DFT results

[HSE] Zn4Mg2S5Se [Cm, No. 8], In on the Zn site (site 2 of 4), 1 in 12 (remark: doubtful): net spin moment of the cell = 1 μB
[r2SCAN+rVV10] Rb2ZnTe2 [Ibam], P substituting for Te, 1 in 12: net spin moment of the cell = 1 μB, largest spin moment on one atom = 0.458 μB
[GGA-PBEsol] wolframite indium niobate, Lu on the Nb site, 25% Lu: net spin moment of the cell = 2 μB, largest spin moment on one atom = 0.296 μB
[r²SCAN] TlSnBr3 (thallium tin bromide) [R3c, No. 161], Mg on the Tl site, 1 in 6 (remark: doubtful): net spin moment of the cell = 0.345 μB, largest spin moment on one atom = 0.048 μB
[r²SCAN] Na2HfI6 (sodium hafnium iodide), neutral Na vacancy in a sheet, 36-atom cell: net spin moment of the cell = 1 μB, largest spin moment on one atom = 0.082 μB
[OFR2] MoW3Se3Te5 [Cm, No. 8], Nb on the W site (site 2 of 3), 1 in 6 (remark: doubtful: the moment doesn't fit the electron count, so bands are partly filled on this k-mesh): net spin moment of the cell = 0.746 μB, largest spin moment on one atom = 0.144 μB
[r2SCAN+rVV10] Hg4SSe3 [Pmn2_1, No. 31], P on the Se site (site 2 of 2), 1 in 12 (remark: doubtful): net spin moment of the cell = 0.499 μB, largest spin moment on one atom = 0.076 μB
[r²SCAN] Cs4CdNi3F12 (cesium cadmium nickel fluoride) [R-3m, No. 166], neutral Cs vacancy (site 2 of 2), 40-atom cell: net spin moment of the cell = 13 μB, largest spin moment on one atom = 1.977 μB
[GGA-PBEsol] platinum(II) sulfide [P4_2/m, No. 84], Ir on the Pt site (site 1 of 3), 1 in 16 (remark: doubtful: the moment doesn't fit the electron count, so bands are partly filled on this k-mesh): net spin moment of the cell = 0.662 μB, largest spin moment on one atom = 0.281 μB
[HSE] WOI3 [P4_2/mnm, No. 136], neutral Cu interstitial defect, 40-atom cell (remark: doubtful: the run may have ended in a false, metastable or unconverged electronic or spin state): net spin moment of the cell = 4.986 μB
[TASK] GdNbO4 [C2/c], Cu substituting for Nb, 25% Cu: net spin moment of the cell = 28 μB, largest spin moment on one atom = 6.749 μB
[HSE] pyrochlore gadolinium titanate, Ca on the Gd site, 1 in 8: net spin moment of the cell = 48 μB, largest spin moment on one atom = 6.840 μB
[MS-PBEl] HfVCo4 intermetallic [F-43m, No. 216], neutral Hf vacancy, 24-atom cell (remark: doubtful): net spin moment of the cell = 23.87 μB
[MVS] wolframite-type magnesium molybdate, Ir on the Mg site, 1 in 4: net spin moment of the cell = 1.001 μB, largest spin moment on one atom = 0.332 μB
[N12] chalcopyrite-type CuPN2, Pt on the Cu site, 1 in 8: net spin moment of the cell = 0.999 μB, largest spin moment on one atom = 0.530 μB
[MS0] calcium pyroniobate [Fd-3m, No. 227], Ba on the Nb site, 1 in 8: net spin moment of the cell = 3 μB, largest spin moment on one atom = 0.477 μB